{"formula": "manganese iridium telluride Mn₄IrTe₅", "sg": "P6₃/mmc", "case": "double counting: following, bands: r2scan, kelvin: 600", "xc": "r2SCAN+DMFT at 600 K", "spectral weight on magnetic ions normalised to the total at the poorer edge of the DMFT energy gap, assigned 0 if there is no gap or a broad band sets it [%]": 0.00}
{"formula": "gadolinium aluminate perovskite(010) surface", "sg": "Pnma", "case": "top layer a half layer of GdO, then O", "xc": "r2SCAN meta-GGA", "magnetization integrated within the sphere around each topmost Gd atom [μB]": 6.77}
{"formula": "hafnium zirconium nitride Hf₂ZrN₂", "sg": "R3m", "case": "(11-20) slab, slab thickness = 8.0 Å", "xc": "HSE06 hybrid DFT", "density of states within about 0.2 eV of the Fermi energy [states/eV per atom]": 0.423}
{"formula": "K2CaIBr3", "sg": "Cm", "xc": "DFT (PBEsol)", "lowest optical-branch frequency at the BZ center (negative for an imaginary mode) [1/cm]": 40.39, "mean clamped-ion dielectric constant": 3.157, "directionally averaged long-wavelength refractive index": 1.777}
{"formula": "Na₂SiAsP", "sg": "Ima2", "xc": "mTASK", "theoretical band gap [eV]": 2.32}
{"formula": "Cr2Rh3Pt3", "sg": "Pmmm", "xc": "r2SCAN meta-GGA", "chromium 3d occupation number per atom": 4.9, "chromium 3d band centre (filled states only, Fermi level at zero) [eV]": -2.34, "rhodium 4d occupation number per atom": 8.3, "rhodium 4d band centre (filled states only, Fermi level at zero) [eV]": -2.90, "platinum 5d occupation number per atom": 8.9, "platinum 5d band centre (filled states only, Fermi level at zero) [eV]": -3.99}
{"formula": "Sc6Sn2CO", "sg": "Fm-3m", "xc": "r2SCAN meta-GGA", "Fermi-level DOS including spin-orbit effects [per eV per atom]": 0.51}
{"formula": "orthorhombic indium vanadate", "xc": "HSE06+D3", "isotropic modulus of rigidity [GPa]": 47.2, "isotropic Young's modulus [GPa]": 121, "ν (polycrystalline)": 0.280, "elastic stiffness c11 [GPa]": 227, "elastic stiffness c12 [GPa]": 72.4, "elastic stiffness c13 [GPa]": 82.3}
{"formula": "yttrium scandium zirconium nitride YSc₃Zr₂N₆", "sg": "C2/m", "xc": "r2SCAN meta-GGA", "E_f [eV atom⁻¹]": -2.07}
{"formula": "calcium antimonide Ca₅Sb₃", "sg": "P6₃/mcm", "xc": "r2SCAN+rVV10", "average phonon frequency [1/cm]": 133, "equivalent Debye temperature for the first phonon frequency moment [K]": 255, "largest frequency gap in the phonon band structure [1/cm]": 0, "zero-point vibrational energy [meV/atom]": 24.7, "specific heat capacity at constant volume cV (T = 298 K) [J g⁻¹ K⁻¹]": 0.339}
{"formula": "Cs₂ScAlC₄O₁₂", "sg": "P-1", "xc": "rMS-RPBEl", "remark": "doubtful", "hole effective mass (harmonic mean over directions) [mₑ]": 4.535}
{"formula": "Ti₂Co₃Ni₃ intermetallic", "sg": "Pmmm", "xc": "r2SCAN meta-GGA", "volume-normalised absorption cross-section of a small spherical particle in water over 400–700 nm [μm²/μm³]": 7.4, "volume-normalised absorption cross-section of a small spherical particle in water over 700–1350 nm [μm²/μm³]": 2.0}
{"formula": "thorium osmium boride ThOs₂B₂", "sg": "Fddd", "xc": "r2SCAN meta-GGA", "E_f [eV atom⁻¹]": -0.57}
{"formula": "In3Al3P2As4", "sg": "P3m1", "xc": "MS1", "theoretical direct band gap [eV]": 0.915}
{"formula": "NbSe2IBr", "sg": "P-1", "xc": "HSE06+D3(BJ)", "E_f [eV atom⁻¹]": -0.92}
{"formula": "Fm-3m SrF₂(111) covered by R-3m KPrO₂(0001)", "xc": "r2SCAN+rVV10", "work of interfacial separation [J m-2]": 0.167, "shortest distance across the interface [Å]": 2.83, "interfacial dipole [eV]": -0.0323}
{"formula": "I4/mcm Cr₅B₃(101) covered by P4/mmm MnGa(001)", "xc": "r2SCAN+rVV10", "work of interfacial separation [J m-2]": 5.29, "shortest distance across the interface [Å]": 2.16}
{"formula": "tantalum carbide Ta₄C₅", "sg": "I4/m", "case": "at the lattice parameters of Ta₄N₅", "xc": "r2SCAN meta-GGA", "average distance from each atom to its closest neighbor [Å]": 2.120, "mean first-shell distance at the C site [Å]": 2.157}
{"formula": "CsRbHOCl", "sg": "P1", "case": "+1.5% equibiaxial strain in (001)", "xc": "DFT (PBEsol)", "theoretical direct band gap [eV]": 3.227}
{"formula": "magnesium zinc vanadium oxide Mg₃ZnV₈O₁₆", "sg": "C2", "xc": "r2SCAN+U", "V a-axis RMS displacement at 298 K [Å]": 0.061, "root-mean-square displacement of vanadium atoms along b at 298 K [Å]": 0.062, "root mean square atomic displacement (V, ∥ c, 298 K) [Å]": 0.062, "O a-axis RMS displacement at 298 K [Å]": 0.070, "root-mean-square displacement of oxygen atoms along b at 298 K [Å]": 0.069, "root mean square atomic displacement (O, ∥ c, 298 K) [Å]": 0.070}
{"formula": "GaAs/Al0.6875Ga0.3125As0.5625P0.4375 on GaAs(001)", "xc": "HSE06+SOC", "conduction band lineup (second layer measured from the first layer) [eV]": 0.041, "valence band lineup (first layer measured from the second layer) [eV]": 0.543, "theoretical band gap of the first layer [eV]": 1.304, "theoretical band gap of the second layer [eV]": 1.888}
{"formula": "Na₂Zn(PO₄)(OH)", "sg": "P2₁/c", "xc": "r2SCAN meta-GGA", "oxygen 2p occupation number per atom": 5.2, "VBM-referenced center of mass of the occupied O 2p partial DOS [eV]": -2.45}
{"formula": "strontium gold zinc silicide SrAuZn₂Si", "sg": "I4mm", "xc": "r2SCAN meta-GGA", "real part of the dielectric constant at a wavelength of 633 nm": 7.7, "optical dielectric constant (imaginary part, 633 nm)": 19}
{"formula": "calcium ruthenium iridium germanide CaRuIrGe₂", "sg": "I-4m2", "xc": "r2SCAN meta-GGA", "ε2^inter(0.5 eV)": 22, "ε2^inter(0.75 eV)": 15, "ε2^inter(1 eV)": 13, "ε2^inter(1.25 eV)": 18, "ε2^inter(1.5 eV)": 16, "ε2^inter(2 eV)": 17}